First-principles data

| Compound | Symmetry | Functional | DOS effective mass md* of the conduction band [m₀] | Effective density of states at the conduction band edge at 300 K [cm^-3] | Energy distance from the lowest conduction band to the next [eV] | Hole effective mass mp* [m₀] | Valence-band density-of-states effective mass [m₀] | Hole effective density of states (Nv) at 300 K [cm^-3] | expt. |
|---|---|---|---|---|---|---|---|---|---|
| K5AgP2 | P63/mmc | r2SCAN+rVV10 | 0.29 | 3.9e+18 | 0.76 | 3.5 | 10 | 7.9e+20 | - |
| Na4Ca2SiP4 | Cc | r²SCAN | 0.38 | 6e+18 | 0.90 | 1.4 | 2.2 | 8.4e+19 | - |
| As3 La1 Zn3 | Pnma, No. 62 | r²SCAN | 0.55 | 1e+19 | 0.00 | 0.57 | 0.69 | 1.4e+19 | - |
| C₁₃H₁₄BN₃O | P1, No. 1 | r2SCAN+rVV10 | 3.8 | 1.9e+20 | 0.15 | 36 | 19 | 2.1e+21 | - |
| As2 Cd1 | P2₁/c, No. 14 | r2SCAN+rVV10 | 0.15 | 1.5e+18 | 0.56 | 0.28 | 0.76 | 1.7e+19 | As2 Cd1 (tetragonal, I4122): hole mass = 0.094 m_e (single crystal, longitudinal, cyclotron resonance) |
| In1 O4 Rh1 Zn1 | Imma, No. 74 | r²SCAN | 0.53 | 9.6e+18 | 0.92 | 2.3 | 2.2 | 8.3e+19 | - |
| Na2CaHf3O8 | R3m | r²SCAN | 2.0 | 7e+19 | 0.00 | 7.4 | 18 | 1.9e+21 | - |
| Co1 Ga1 Mn1 Ta1 | F4̄3m, No. 216 | r²SCAN | 3.4 | 1.6e+20 | 0.17 | 0.57 | 1.1 | 2.8e+19 | - |
| C₆H₁₅N₃OP₂ | P3̄, No. 147 | r2SCAN+rVV10 | 3.3 | 1.5e+20 | 0.04 | 29 | 20 | 2.3e+21 | - |
| C₁₈H₁₄ClNO₃ | P2₁, No. 4 | r2SCAN+rVV10 | 16 | 1.6e+21 | 0.00 | 6.1 | 5.1 | 2.9e+20 | - |
| F4 Rb1 Y1 | Cmcm, No. 63 | r²SCAN | 0.59 | 1.2e+19 | 1.03 | 18 | 13 | 1.2e+21 | - |
| F8 K2 Pb3 | C2/m, No. 12 | r²SCAN | 0.74 | 1.6e+19 | 1.42 | 7.0 | 11 | 8.8e+20 | - |